Simulation summary

AgAsSe3F6 (space group C2/m) / r2SCAN+rVV10 (remark: elastically unstable) / elastic constant (C44): 15.2 GPa / elastic constant (C55): 12.1 GPa / elastic constant (C66): -0.9 GPa / elastic constant (C15): -0.8 GPa / elastic constant (C25): 2.3 GPa / elastic constant (C35): -2.1 GPa
Fe2NaF6 (space group No. 102) / r2SCAN+U / elastic constant (C11): 98.7 GPa / elastic constant (C12): 73.6 GPa / elastic constant (C13): 59.0 GPa / elastic constant (C33): 148 GPa / elastic constant (C44): 23.0 GPa / elastic constant (C66): 73.1 GPa
Ba5LaIn6 (space group Immm) / r2SCAN / elastic constant (C44): 23.0 GPa / elastic constant (C55): 5.9 GPa / elastic constant (C66): 18.6 GPa
C12H17ClFNO (space group P21) / r2SCAN+rVV10 / elastic constant (C11): 30.7 GPa / elastic constant (C12): 14.2 GPa / elastic constant (C13): 11.8 GPa / elastic constant (C22): 21.9 GPa / elastic constant (C23): 11.6 GPa / elastic constant (C33): 16.3 GPa